DFT results

formula	space group	case	experiment	functional	remark	result
calcium rhodium gallium germanide Ca3RhGa3Ge2	P-62m	-	-	DFT-r2SCAN	-	11 component of the elastic stiffness tensor in Voigt notation 105 GPa; 12 component of the elastic stiffness tensor in Voigt notation 46.4 GPa; 13 component of the elastic stiffness tensor in Voigt notation 48.7 GPa; 33 component of the elastic stiffness tensor in Voigt notation 140 GPa; 44 component of the elastic stiffness tensor in Voigt notation 58.6 GPa
Mg2ZrTiN4	P2/m	-	-	SevenNet-0 (machine-learned potential)	-	formation energy from the elements -1.35 eV per atom
Na4SnCl6	Cmcm	-	-	DFT-r2SCAN	-	energy above the hull (EAH) 25 meV atom⁻¹; cohesion energy 3.21 eV per atom; density ρ 2.72 g cm⁻³; ΔEf with SOC -1.813 eV per atom
La-Mg-Sn compound La2MgSn9	P4/mmm	-	-	DFT-r2SCAN	-	Vzz at the La nucleus 1.11 ×10²¹ V/m²; ηQ(La) 0.00; magnitude of the La quadrupole coupling constant 5.55 MHz; highest nuclear quadrupole resonance frequency of lanthanum 1.19 MHz; Vzz at the Mg nucleus -0.11 ×10²¹ V/m²; ηQ(Mg) 0.00
vanadium oxide VO	P6_3/mmc	-	VO (Fm-3m): density = 5.76 g/cm³ (288 to 298 K)	r2SCAN+U	-	density ρ 5.57 g cm⁻³; energy above the convex hull of competing phases 34 meV atom⁻¹
bismuth scandium selenide BiScSe2	R-3m	-	-	r2SCAN+rVV10	metallic, and in good metals electrons carry most of the heat	ratio of bulk modulus to shear modulus 3.17; speed of longitudinal sound waves 3.61 km/s; transverse speed of sound 1.70 km/s; average sound velocity 1.92 km/s; θD 190 K; glass limit of κ_lat 0.43 W m-1 K-1
MoOBr4	P1	-	-	r2SCAN+rVV10	-	cell parameter a 3.928 angstrom; b lattice parameter 6.590 angstrom; unit cell dimension c 6.590 angstrom; density ρ 4.609 g cm⁻³; mean distance to the closest neighbouring atom 2.212 angstrom; mean shortest distance from Br to any other atom 2.463 angstrom
rubidium bismuth selenide Rb3BiSe3	P2_13	-	-	r2SCAN+rVV10	-	me* 2.80 m_e
F-43m BN(110) on P3121 GeO2(10-10), fit 3	-	-	-	r2SCAN+rVV10 with HSE06 band edges	-	VBO (BN relative to GeO2) 1.72 eV; CBO (BN relative to GeO2) 2.08 eV
PbGe12Si3	P3m1	-	-	PET-OMAD-S (machine-learned potential)	-	volume per atom 23.1 Å^3/atom
barium strontium fluoride BaSrF4	P4/mmm	(100) slab	-	DFT-r2SCAN	-	E_surf 0.48 J/m^2
Ag4Br5F2	C2/m	-	-	r2SCAN+rVV10	-	average partial charge on silver by Bader partitioning 0.75 e; average partial charge on bromine by Bader partitioning -0.31 e; average partial charge on fluorine by Bader partitioning -0.73 e
trigonal SiO2(10-11) on top of monoclinic LaNbO4(110), coincidence cell 2	-	-	-	r2SCAN+rVV10 with HSE06 band edges	-	VBO (SiO2 relative to LaNbO4) -1.47 eV; CBO (SiO2 relative to LaNbO4) 1.13 eV
half-Heusler YPdSb(111) surface	-	top layer a half-occupied layer of Y, then Sb and, on the other side, top layer a half-occupied layer of Y, then Pd	-	DFT-r2SCAN	-	mean E_surf 1.60 J/m^2; azimuthally averaged mean surface stress (tensile > 0) 0.1 N/m
SrFe2O3(O2)	P2/c	-	-	r2SCAN+U	-	magnetic moment per atom 0.00 μB per atom
Fe5P6TeO24	P1	-	-	r2SCAN+U	-	net spin moment with SOC 4.00 μB per formula unit
Ti-Rh-Cu compound Ti6Rh5Cu	Immm	-	-	DFT-r2SCAN	-	ρλ along the worst axis 19.3 ×10⁻¹⁶ Ω m²
cubic Ta(110) covered by cubic Al(110)	-	-	-	r2SCAN+rVV10	-	W_sep 3.88 J/m^2; shortest interfacial contact distance 2.69 angstrom; work function of Al minus that of Ta -0.687 eV
MoIr3	Pm-3m	-	-	DFT-HSE06	-	calculated band-gap energy 0.00 eV
yttrium cobalt carbide YCo3C	Pm-3m	-	-	DFT-r2SCAN	-	interband part of Im ε(ω) at a photon energy of 3 eV 13; interband part of Im ε(ω) at a photon energy of 5 eV 10
stannite Cu2ZnGeS4	I-42m	+3% uniaxial deformation along [001]	-	BLYP	-	median of the energy distribution of optical transitions 4.468 eV
LaAlP2O6	R-3m	-	-	DFT-PBEsol	-	density ρ 4.707 g cm⁻³; mean distance to the closest neighbouring atom 1.759 angstrom; cell parameter a 5.075 angstrom; unit cell dimension c 15.36 angstrom; P-site bond length averaged over the 3 nearest neighbours 1.600 angstrom
tetragonal LaCuOSe(100) covered by hexagonal NdGa2(10-12)	-	-	-	r2SCAN+rVV10	-	shortest interfacial contact distance 2.32 angstrom; interface dipole 0.0761 eV
ZnC4N2H4I2	P2_1/m	-	-	r2SCAN and r2SCAN+rVV10	-	highest infrared-active longitudinal optical mode frequency 3184 cm^-1
silver indium hafnium telluride AgInHfTe3	P2_1/m	-	-	r2SCAN+rVV10	-	hole effective mass at 3° from the normal to the ab plane 0.30 m_e; hole effective mass along [010] 0.60 m_e; effective hole mass along a direction 3° from the a axis 1.3 m_e
Y6PdSe3S2	C2/m	-	-	DFT-r2SCAN	-	shear modulus μ 42.9 GPa; Young's modulus of elasticity 109 GPa; Poisson's ratio (μ) 0.27; density ρ 5.61 g cm⁻³; K 80.5 GPa; universal anisotropy factor AU 1.0
MgYAg2	Fm-3m	-	-	OFR2	-	volume per atom 20.5 Å^3/atom
Ba/ZnS(001) stack	-	-	-	r2SCAN with HSE06 band edges	this method failed a lab check: a barrier's change between two contacts on one III–V crystal; this method failed a lab check: a barrier's change between two nitrides or other such compounds on Si or Ge	Schottky barrier to the conduction band 0.874 eV; Schottky barrier to the valence band 2.48 eV
Ba-Ca-Au-Bi compound BaCaAu4Bi2	R-3m	-	-	r2SCAN+rVV10	-	interband part of Im ε(ω) at a photon energy of 3 eV 10; interband part of Im ε(ω) at a photon energy of 5 eV 6.5
1T-SnS2	-	N_{S}	-	DFT-HSE06	-	ZPL energy for hole capture by the -1 charge state 1.29 eV; dFC (hole capture, initial charge state -1) 0.63 eV; average phonon energy ⟨ħω⟩ for hole trapping at a defect of charge -1 30 meV; Huang–Rhys factor S (lower bound, hole capture, q = -1) 21.5; crossing-point barrier for nonradiative multiphonon hole capture by the center in charge state -1 0.17 eV; peak emission energy Eem for hole capture at charge -1 (if radiative) 0.65 eV
barium chromium oxide Ba3CrO6	Cmc2_1	-	-	r2SCAN, of the electrons alone, at long wavelengths	-	birefringence Δn 0.233; index of refraction (n) 1.997
SiC(100) [F-43m] covered by cubic MgAu(100)	-	-	-	r2SCAN+rVV10	-	shortest interfacial contact distance 2.06 angstrom